DFT results

Q: What does r2SCAN with HSE06 band edges give for interstitial hydrogen (H_i) in BaV8O21 in P-1, no. 2 (growth conditions most conducive to defect formation)?
A: The midgap formation energy is -1.00 eV.

Q: What does r2SCAN with HSE06 band edges give for interstitial hydrogen (H_i) in TbTaO4 (terbium tantalate) in C2/c, no. 15 (growth conditions most conducive to defect formation)?
A: The midgap formation energy is 0.86 eV.

Q: What does r2SCAN+rVV10 with HSE06 band edges give for a chromium-for-indium substitution (Cr_In) in Ba3In2P4 in C2/c, no. 15 (growth conditions most conducive to defect formation)?
A: The midgap formation energy is 0.83 eV.

Task: estimate the r2SCAN with HSE06 band edges result for interstitial lithium (Li_i) in monoclinic tungsten trioxide in P21/c, no. 14 (growth conditions most conducive to defect formation).
Answer: midgap formation energy -1.21 eV

Q: What does r2SCAN with HSE06 band edges give for a vacancy on the silver sublattice (V_Ag) in AgAsTeO6 in P-31c, no. 163 (equilibrated with the crystal's decomposition phases) (remark: further charges may be stable)?
A: The midgap formation energy is 1.07 eV.

Task: estimate the r2SCAN+rVV10 with HSE06 band edges result for a vacancy on the platinum sublattice (V_Pt) in PtOF2 in Pca21, no. 29 (equilibrated with the crystal's decomposition phases) (remark: further charges may be stable).
Answer: midgap formation energy 5.13 eV